First-principles data

Formula	Space group	Theory	Remark	Result
Zn3Ga4Al	#166	r2SCAN	-	unit cell volume (hexagonal axes, 24 atoms) 417.6 Å³; volume per atom 17.40 Å³
TiIrRhCu	#216	HSE12s	-	unit cell volume 216.6 Å³; number of atoms in the cell 16; volume per atom 13.54 Å³
Na3GeTaSi3O12	#9	HSE06	-	unit cell volume 975.2 Å³; number of atoms in the cell 80
TiRuNiAl	#99	TPSS	-	unit cell volume 53.22 Å³; number of atoms in the cell 4
cubic CsNbO3	-	r2SCAN	-	unit cell volume 70.08 Å³; number of formula units Z 1
FeZrF7	#71	r2SCAN+U+rVV10	-	unit cell volume (72 atoms) 904.3 Å³; volume per atom 12.56 Å³
AgPtO2	P2/m	r2SCAN	-	unit cell volume 107.8 Å³; number of atoms in the cell 8
Ti3Ru4Sb	#166	BEEF-vdW	-	unit cell volume (hexagonal axes) 363.7 Å³; number of atoms in the cell 24
Cs2AgBiCl6 double perovskite	-	PET-OMAD-S (machine-learned potential)	-	unit cell volume (Z = 4) 1217 Å³; volume per atom 30.42 Å³
Mn5Fe	#65	PBEsol	doubtful	unit cell volume 126.9 Å³; number of formula units Z 2
Sc3RuAg2	P4/mmm	PET-OMat-S (machine-learned potential)	-	unit cell volume 114.2 Å³; number of formula units Z 1
RbKBi2O6	R-3	r2SCAN	-	unit cell volume (hexagonal axes) 1064 Å³; number of atoms in the cell 60